uranium rhodium silicide URh₆Si₄ (space group P6̄m2, #187) by r²SCAN → energy of formation -1.0 eV per atom
intermetallic Y₂Ni₂In (space group Immm, #71) by r²SCAN → volume 20 Å³ per atom